DFT results

formula & space group & functional & result \\
\hline
KInS$_{2}$ & R$\bar{3}$m & PET-OMat-S (machine-learned potential) & volume of the conventional unit cell (hexagonal axes, Z = 3) 295.9 Å³ \\
palladium dioxide & P$\bar{3}$m1 & r2SCAN+D3(BJ) & unit cell volume (Z = 1) 33.69 Å³ \\
GeWO3 & C2/m & r2SCAN+rVV10 & cell volume 269.6 Å³; number of formula units Z 4 \\
SrIn2As2 & R-3m & LDA & conventional cell volume (hexagonal axes, 15 atoms) 409.4 Å³ \\
Ru$_{2}$GeSi & P2$_{1}$ & PBEsol & conventional cell volume (8 atoms) 108.0 Å³ \\
LiAgF$_{2}$ & P4/mmm & PBEsol & volume of the unit cell 52.06 Å³; number of atoms in the cell 4 \\
LuZn4 & I4/mmm & r2SCAN & conventional cell volume (Z = 2) 170.5 Å³ \\
Ca$_{2}$CrN$_{3}$ & P$\bar{1}$ & PBE & conventional cell volume (Z = 2) 166.0 Å³ \\
Cu$_{4}$Mg$_{2}$SiGeSe$_{7}$S & Pm & HSE06 & unit cell volume 352.8 Å³; number of formula units Z 1; volume per atom 22.05 Å³ \\
InGaPSb & Pmmm & PET-OMAD-S (machine-learned potential) & unit cell volume 84.32 Å³; number of atoms in the cell 4 \\
PdAu$_{2}$Bi$_{2}$Sb$_{2}$ & C2/m & r2SCAN+rVV10 & volume of the unit cell 342.7 Å³; number of formula units Z 2 \\
MoRh$_{5}$ & P$\bar{6}$2m & r2SCAN+SOC & cell volume 83.56 Å³; number of formula units Z 1 \\
h-boron nitride & - & LDA & unit-cell volume (4 atoms) 34.37 Å³ \\
HfSi$_{5}$C$_{6}$ & R3 & PBEsol & cell volume V (hexagonal axes, 36 atoms) 398.9 Å³ \\
WMo$_{5}$ & P4/mmm & PBEsol & unit-cell volume 92.46 Å³; number of formula units Z 1 \\
NaYbSe$_{2}$ & R$\bar{3}$m & PET-OMat-S (machine-learned potential) & cell volume (hexagonal axes, Z = 3) 302.8 Å³ \\